Task: estimate the DFT (r2SCAN) result for rhombohedral Mo1 N2 Sc1 in R-3m, No. 166.
Answer: conventional cell volume (hexagonal axes, Z = 3) 126.5 Å³